compound  space group  system  theory  result
MoTc3Al2B4  Pmm2, orthorhombic  -  DFT-r2SCAN  magnetic moment per atom 0.00 Bohr magnetons per atom
ScIr3C  Pm-3m, cubic  -  DFT-r2SCAN  density 15.17 g/cm³; E_coh per atom 6.87 eV/atom; DOS(EF) 0.36 per eV per atom
epsilon-iron(III) oxyhydroxide  -  -  a switching path (energies and Berry phases in r²SCAN+rVV10)  intrinsic coercive electric field Ec 25.0 MV/cm
Li7AuN2  Cmmm, orthorhombic  -  DFT-HSE06  calculated lowest direct bandgap 0.29 eV
PrCo2Ge2  I4/mmm  (103) surface  DFT-r2SCAN  adsorption energy of intact CH4 (r²SCAN) -0.16 eV
MgZr2ON2  I4/mmm, tetragonal  -  DFT-PBE  density 6.00 g/cm³; energy above the convex hull of competing phases 109 meV atom⁻¹; E_coh per atom 6.54 eV/atom; DOS(EF) 0.17 per eV per atom
NaAgAs2S4  P1, triclinic  -  DFT-r2SCAN  mean atomic volume 21.3 A^3/atom
Cr4OS5  C2, monoclinic  -  DFT-r2SCAN  maximum on-site magnetic moment 2.49 μ_B; spontaneous magnetization 0.00 T; energy of the lowest non-ferromagnetic order relative to the ferromagnetic state -25 meV per magnetic atom
Lu2Pt  Pnma, orthorhombic  -  DFT-r2SCAN  flat-surface absorptance averaged over the solar spectrum 48 %; plasmonic quality factor −ε1/ε2 at 633 nm 0.00; optical reflectivity at a wavelength of 633 nm 49 %; visible light transmission (VLT) at 10 nm film thickness 28 %
CaSc2S4  Cmcm, orthorhombic  -  r²SCAN+rVV10  pressure dependence of the mean index of refraction d⟨n⟩/dP 10.19 10⁻³ per GPa; highest photoelastic stress coefficient 7.21 per TPa; maximum acousto-optic figure of merit M2 for longitudinal waves 5.69 10⁻¹⁵ s³/kg; Brillouin figure (n⁷p²/ρv)_max 597 10⁻⁹ m² s/kg
ordered CuBr0.25Cl0.75  P-43m, cubic  -  DFT-PBEsol  mean atomic volume 19.3 A^3/atom
ordered Sr0.5Ca0.5As  P6_3/mmc, hexagonal  -  DFT-r2SCAN  magnetic moment per atom 0.00 Bohr magnetons per atom